Computed values

[the study of adsorption in HSE06+D4 (starting from r²SCAN+rVV10's structures)] Pb4SnTe5(10-110) surface (space group R-3m): energy change on oxygen adsorption using the HSE06 hybrid functional with Grimme's D4 dispersion = 2.01 eV